Calculated properties

compound, symmetry, system, theory, remark, result
amorphous Zn65Mg21Ga7W7 oxide, -, -, r2SCAN+rVV10, a learned potential made the glass, density 5.34 g/cm³
Cs2CoS2, Ibam, at 300 K, r2SCAN+rVV10, -, median speed (heat carriers along the worst direction) 1.3 km/s; median lifetime (heat carriers along the worst direction) 7.5 ps
SrRhGe₃, "I4mm, no. 107", at 600 K, r²SCAN, "metallic, and in good metals electrons carry most of the heat; by r2SCAN, their part is 26 W/(m K) at 300 K; the lattice part leaves out scattering by electrons, so may be too high", lattice thermal conductivity (a) 1.8 W/(m K); lattice thermal conductivity (b) 1.8 W/(m K); lattice thermal conductivity (c) 1.7 W/(m K)
Mn₂SiSe₄, "Cmmm, no. 65", -, TM, -, calculated band gap 0.00 eV
Rh₂P(111) (Fm3̄m)/YF₃(101) (Pnma), -, -, r2SCAN+rVV10, -, shortest distance across 2.32 Å; interface dipole 0.439 eV
CaAuO₂, "C2/m, no. 12", -, r²SCAN, -, hole mass (harmonic mean over directions) 0.633 m_e
Mn₃NiPt₄, "Cmmm, no. 65", -, r²SCAN, -, magnetisation 0.54 T; spin polarisation at Fermi level -25 %
Ca₂Rh₃As, "R3̄m, no. 166", -, r²SCAN, -, colour CIELAB (L*) 81; colour CIELAB (a*) 4; colour CIELAB (b*) 4; colour CIELAB (C*) 6
La₁₁Ir₄In₉, "Cmmm, no. 65", -, r²SCAN, -, "electrons per atom (filled shells, In 5s) 1.2; band centre from the Fermi level (filled shells, In 5s) -5.45 eV; electrons per atom (filled shells, In 5p) 2.0; band centre from the Fermi level (filled shells, In 5p) -1.72 eV"
Ag₂Ga₅Al₅, "C2/m, no. 12", -, r²SCAN, -, formation energy 0.12 eV/atom
NbRuB, "P6̄2m, no. 189", -, r²SCAN, -, magnetisation 0.038 T; spin polarisation at Fermi level 8 %
(110)-oriented MgScHfFe surface, "P4mm, no. 99", 10.8 Å film, PBEsol+DMFT, -, largest lasting moment of a d shell in the paramagnet 0.223 μB; largest instantaneous moment of a d shell 1.740 μB; mass enhancement of the quasiparticles 1.136